Calculated properties

AgTaNbS4 (space group P3m1) by r²SCAN+rVV10 → E_above_hull 18 meV per atom, E$_{coh}$ per atom 5.42 eV/atom, density of states at the Fermi level 0.36 per eV per atom, bare electronic specific heat coefficient γ 5.88 mJ/(mol K²), mass density 6.46 g/cm³, DFT+SOC formation energy -1.045 eV/atom
Y$_2$Ni$_4$Ga$_3$Ge (space group P$\bar{4}$m2, no. 115) by DFT-r2SCAN → E_above_hull 35 meV per atom, E$_{coh}$ per atom 4.54 eV/atom, density of states at the Fermi level 0.51 per eV per atom, bare electronic specific heat coefficient γ 12.1 mJ/(mol K²), mass density 7.23 g/cm³
CoBiTe (space group Pmn2$_1$, no. 31) by PBEsol+DMFT → Sommerfeld coefficient γ 4.023 mJ/(mol K²)
SrCaAs$_2$ (space group P$\bar{6}$2m, no. 189) by r²SCAN+rVV10 → E_above_hull 40 meV per atom, E$_{coh}$ per atom 3.83 eV/atom, density of states at the Fermi level 0.02 per eV per atom, bare electronic specific heat coefficient γ 0.20 mJ/(mol K²), mass density 4.06 g/cm³